First-principles data

Formula & Symmetry & System & Method & Result \\
\hline
NbRh$_2$Pd$_2$ & Cmcm, orthorhombic & - & r2SCAN & first-neighbor distance r(Nb–Rh) 2.69 Å; first-neighbor distance r(Rh–Pd) 2.70 Å \\
HfBe$_2$ (10-11) surface & P6/mmm, hexagonal & - & r2SCAN & surface formation energy 2.10 J/m2 \\
C15 ZrZn2 & Fd-3m & - & r2SCAN & Zr spin magnetic moment m$_s$ 0.71 μB \\
Rb3AuI4 & Cmmm & - & PBEsol & average ε$_∞$ 3.175; directionally averaged long-wavelength refractive index 1.782 \\
Ba2TiVS6 & C2/m & - & r2SCAN & formation energy -1.76 eV/atom \\
CaNi$_2$Si & Pmmn, orthorhombic & in the unit cell of BaNi$_2$Si & r2SCAN & mean NN distance 2.495 Å; average of the 14 shortest interatomic distances from the Ca site 3.410 Å \\
Mo$_2$GaC & P-6m2, hexagonal & - & MACE-MPA-0 (machine-learned potential) & bulk modulus K 210 GPa \\
NiRh4Al5 & P4/m & - & MACE-MPA-0 (machine-learned potential) & minimum optical phonon frequency ω$_{min}$ at the Γ point (imaginary modes negative) 119.6 cm-1 \\